According to r2SCAN meta-GGA, Ti$_{2}$CrCu (P4/mmm) has an electrons per atom (filled shells, Ti 3d) of 2.9, a band centre from the Fermi level (filled shells, Ti 3d) of -1.72 eV, an electrons per atom (filled shells, Cr 3d) of 5.2, a band centre from the Fermi level (filled shells, Cr 3d) of -1.81 eV, an electrons per atom (filled shells, Cu 3d) of 9.6 and a band centre from the Fermi level (filled shells, Cu 3d) of -3.57 eV.

At the r2SCAN meta-GGA level, RbK2Gd(AsO4)2 (P-3m1) shows an electrons per atom (filled shells, Rb 4p) of 6.0, a band centre from the valence band top (filled shells, Rb 4p) of -8.62 eV, an electrons per atom (filled shells, K 3p) of 6.0, a band centre from the valence band top (filled shells, K 3p) of -11.59 eV, an electrons per atom (filled shells, Gd 5d) of 1.3 and a band centre from the valence band top (filled shells, Gd 5d) of -3.13 eV.